Computed values

Rh(111) on LiGaO2(010) (β-NaFeO2 structure) by r2SCAN+rVV10 (remark: this method failed a lab check: a work of adhesion's change between two substrates) => work of separation 1.59 J/m2, adhesion energy Wad (capped at twice the metal's surface energy) 1.59 J/m2, contact angle 114 deg
SrO₂(001) [I4/mmm]/Al₂O₃(01-12) [R-3c] interface by r2SCAN+rVV10 => work of separation 1.60 J/m2, shortest interfacial contact distance 1.95 Å, interface dipole (ID) -1.99 eV
Pm-3n W(110) on Pm-3m LaZn(110) by r2SCAN+rVV10 => work of separation 3.51 J/m2, shortest interfacial contact distance 2.52 Å, work function difference (W minus LaZn) 0.847 eV
Ca₂AsI(10-11) [R-3m]/ZnSnP₂(110) [I-42d] interface by r2SCAN+rVV10 => work of separation 0.66 J/m2, shortest interfacial contact distance 2.34 Å, interface dipole (ID) -1.37 eV
Mo(110) on NaF(001) (rock salt structure) by r2SCAN+rVV10 (remark: this method failed a lab check: a work of adhesion's change between two substrates) => work of separation 0.42 J/m2, adhesion energy Wad (capped at twice the metal's surface energy) 0.42 J/m2, contact angle 151 deg
SiGe(110) [F-43m]/ZnS(110) [F-43m] interface by r2SCAN+rVV10 => work of separation 1.90 J/m2, shortest interfacial contact distance 2.25 Å, interface dipole (ID) 0.543 eV
Pt(111) [Fm-3m]/ScB₁₂(110) [Fm-3m] interface by r2SCAN+rVV10 => work of separation 4.75 J/m2, shortest interfacial contact distance 2.07 Å, work function difference (Pt minus ScB₁₂) 1.84 eV
IrO₂(110) [P4₂/mnm]/Ge(100) [Fd-3m] interface by r2SCAN+rVV10 (remark: this method failed a lab check: work of separation) => work of separation 2.38 J/m2
Mn₃Ga(112) [I4/mmm]/FeB(001) [Pnma] interface by r2SCAN+rVV10 => work of separation 3.69 J/m2, shortest interfacial contact distance 2.04 Å, work function difference (Mn₃Ga minus FeB) -0.03 eV
Au(111) [Fm-3m]/HfS₃(001) [P2₁/m] interface, lattice match 2 by r2SCAN+rVV10 (remark: this method failed a lab check: work of separation) => work of separation 0.562 J/m2
NbAs₂(001) [C2/m]/AlGaN₂(010) [Pmc2₁] [wurtzite (10-10)] interface by r2SCAN+rVV10 (remark: this method failed a lab check: work of separation) => work of separation 2.14 J/m2
P-6m2 GaSe(0001) on P-3m1 SnS2(0001) by r2SCAN+rVV10 => work of separation 0.271 J/m2, shortest interfacial contact distance 3.77 Å, interface dipole (ID) -0.0685 eV